compound & symmetry & method & result \\
\hline
VMnFeGa & F4̄3m, cubic & r²SCAN & NN Mn–Ga separation 2.59 Å; NN V–Fe separation 2.59 Å \\
LiPaNpO6 & P-31c & r²SCAN & NN Np–O separation 2.06 Å; NN Li–O separation 2.15 Å; NN Pa–O separation 2.19 Å \\
C12H10N2O5Pb & Cc & r2SCAN+rVV10 & NN H–O separation 0.99 Å; NN H–C separation 1.08 Å; NN C–O separation 1.26 Å; NN N–C separation 1.33 Å; C–C nearest-neighbor distance 1.39 Å; NN Pb–O separation 2.48 Å \\
BaZnIn & C2/m, monoclinic & r²SCAN & NN Zn–In separation 2.91 Å; Zn–Zn nearest-neighbor distance 2.91 Å; NN Ba–Zn separation 3.40 Å \\
LiZrPdGa & F-43m & r²SCAN & NN Li–Ga separation 2.73 Å; NN Li–Zr separation 2.73 Å; NN Zr–Pd separation 2.73 Å \\
CsIrPbH₆ & P3m1, trigonal & r²SCAN & NN Ir–H separation 1.65 Å; NN Pb–H separation 2.42 Å; NN Cs–H separation 3.00 Å \\
TlHgNbBr₆ & P3̄1c, trigonal & r2SCAN+rVV10 & NN Nb–Br separation 2.54 Å; NN Tl–Br separation 3.25 Å; NN Hg–Br separation 3.31 Å \\
BiCr(PO₄)₂ & P3̄m1, trigonal & r2SCAN+U & NN P–O separation 1.52 Å; NN Cr–O separation 1.96 Å; NN Bi–O separation 2.50 Å \\
Rb4Pu3HfSe8 & R-3m & r2SCAN+rVV10 & NN Hf–Se separation 2.73 Å; NN Pu–Se separation 2.93 Å; NN Rb–Se separation 3.37 Å \\
V₂RhPt₉ & P4/mmm, tetragonal & r²SCAN & NN V–Pt separation 2.69 Å; Pt–Pt nearest-neighbor distance 2.74 Å; NN Rh–Pt separation 2.75 Å \\
CuZnP₂O₇ & P2₁/c, monoclinic & r2SCAN+U & NN P–O separation 1.50 Å; NN Cu–O separation 1.93 Å; NN Zn–O separation 2.02 Å \\
Ta₆AlSn & Pm3̄, cubic & r²SCAN & Ta–Ta nearest-neighbor distance 2.58 Å; NN Ta–Al separation 2.92 Å; NN Ta–Sn separation 2.94 Å \\
Cd₂PdPuO₆ & C2/m, monoclinic & r²SCAN & NN Pu–O separation 1.88 Å; NN Pd–O separation 2.00 Å; NN Cd–O separation 2.17 Å \\
NiPt₁₅Zn₄ & P4/mmm, tetragonal & r²SCAN & NN Ni–Pt separation 2.72 Å; Pt–Pt nearest-neighbor distance 2.72 Å; NN Pt–Zn separation 2.74 Å \\
CuMg₂F₆ & P4₂/mnm, tetragonal & r²SCAN & NN Cu–F separation 1.93 Å; NN Mg–F separation 1.94 Å \\
UICl2 & Cmcm & r2SCAN+rVV10 & NN U–Cl separation 2.90 Å; NN U–I separation 3.27 Å \\
Cs₂LaLuS₄ & P3̄m1, trigonal & r2SCAN+rVV10 & NN Lu–S separation 2.76 Å; NN La–S separation 2.88 Å; NN Cs–S separation 3.47 Å \\
CuCrSe₂ & R3m, rhombohedral & r²SCAN & NN Cu–Se separation 2.32 Å; NN Cr–Se separation 2.51 Å \\
Ca2ScGaS5 & Cmc21 & r²SCAN & NN Ga–S separation 2.21 Å; NN Sc–S separation 2.48 Å; NN Ca–S separation 2.83 Å \\
NaMgNiIO₆ & P312, trigonal & r²SCAN & NN I–O separation 1.89 Å; NN Ni–O separation 2.10 Å; NN Mg–O separation 2.11 Å; NN Na–O separation 2.46 Å \\
C₁₄H₁₄BrNO₅ & P2₁, monoclinic & r2SCAN+rVV10 & NN H–O separation 0.97 Å; NN C–H separation 1.08 Å; NN C–O separation 1.21 Å; NN O–N separation 1.22 Å; C–C nearest-neighbor distance 1.38 Å; NN C–Br separation 1.90 Å \\
Sc₂Fe₃Cu & P6₃/mmc, hexagonal & r²SCAN & Fe–Fe nearest-neighbor distance 2.43 Å; NN Fe–Cu separation 2.54 Å; NN Sc–Cu separation 2.91 Å \\
Cs2ZrGe3O9 & P63/m & r²SCAN & NN Ge–O separation 1.72 Å; NN Zr–O separation 2.09 Å; NN Cs–O separation 3.14 Å \\
RbNaInI₃ & P2₁/m, monoclinic & r2SCAN+rVV10 & NN In–I separation 2.97 Å; NN Na–I separation 3.07 Å; NN Rb–I separation 3.60 Å \\